Computed values

Calculations on C6H8O4Zn (space group #2) with r2SCAN+rVV10 yield an electric field gradient V_zz at Zn of -3.47 ×10²¹ V/m², an EFG asymmetry parameter η at the Zn site of 0.68, an absolute value of the nuclear quadrupole coupling constant of zinc of 10.2 MHz and a highest NQR transition frequency for Zn of 2.85 MHz.
Calculations on silver bromide (110) grown on silver sulfate (011) with r2SCAN+rVV10 with HSE06 band edges yield a valence-band offset (film minus the substrate) of 0.563 eV and a conduction-band offset (film minus the substrate) of -0.655 eV.
With vdW-DF3-opt2, we obtain for In6W4Se17 (space group P3) a calculated E_gap of 0.89 eV.
With r2SCAN, we obtain for CaMg3Sn2 (space group #12) a nearest-neighbour Mg–Sn distance of 2.82 Å and a nearest-neighbour Ca–Sn distance of 3.33 Å.
Calculations on Sr3Au2P4 (space group #12) with r2SCAN yield a ratio of absorption cross-section to particle volume for a small sphere suspended in water at wavelengths of 400 to 700 nm of 15 μm²/μm³ and a ratio of absorption cross-section to particle volume for a small sphere suspended in water at wavelengths of 700 to 1350 nm of 6.3 μm²/μm³.
With r2SCAN, we obtain for Sc2Pd2Si3 (space group #63) a scandium 3d occupation number per atom of 1.9, a mean energy of the filled scandium 3d states measured from the Fermi level of -2.23 eV, a palladium 4d occupation number per atom of 9.2, a mean energy of the filled palladium 4d states measured from the Fermi level of -4.24 eV, a silicon 3p occupation number per atom of 3.1 and a mean energy of the filled silicon 3p states measured from the Fermi level of -3.84 eV.
Calculations on Cu2WSe4 (copper tungsten selenide) (space group #111) with r2SCAN+rVV10 shifted to the HSE06 gap yield a calculated energy difference ΔE (absorption onset minus band gap) of 0.60 eV, a threshold energy for direct absorption of 10 per micrometer of 2.71 eV, a direct contribution to the absorption coefficient at 589 nm of 0.00 per μm and a η_max of an ideal 0.5 μm thick solar cell (direct transitions only) of 12.4 %.
Calculations on KNaRbIrH6 (space group #216) with HSE06 yield a calculated direct gap E_g,dir of 4.906 eV.
With r2SCAN+rVV10, we obtain for amorphous Y62Sc38 oxide (remark: a learned potential made the glass) a volumetric mass density of 4.679 g/cm3, an elastic modulus of 126.604 GPa, a mean cation coordination number of 6.008, an average nearest-neighbor bond length of 2.223 Å and an energy of formation of -3.804 eV atom⁻¹.
Calculations on La5Ga3Ti3O18 (space group #12) with HSE06 yield a calculated E_gap of 4.87 eV.
Calculations on MoPd5Te (space group #123) with MACE-MPA-0 (machine-learned potential) yield a volume of 17.2 A^3/atom.
With r2SCAN, we obtain for VRh2 (space group #139) a near-Fermi-level density of states (DOS, window half-width ≈ 0.2 eV) of 1.084 states/eV per atom, an avg. Fermi velocity v_F of 4.155 10⁵ m/s, a Hill-averaged shear modulus G_H of 92.67 GPa, a VRH-averaged elastic modulus E of 247.5 GPa, a C11 of 422.6 GPa and a C12 of 108.9 GPa.